Simulation summary

| formula | space group | theory | volume [Å³ per atom] |
|---|---|---|---|
| YRuSi | P-6m2 | r2SCAN+SOC | 19.6 |
| YMgZn11 | C2/m | r²SCAN | 15.7 |